DFT results

formula & space group & method & μ$_{0M}$ [T] & spin polarisation at the Fermi level [%] & observed \\
\hline
MnNi$_{3}$ & I4/mmm & r2SCAN & 1.47 & -66 & MnNi3 (Pm-3m): saturation magnetisation = 1.09 T (0 K, atomically ordered, absolute saturation) \\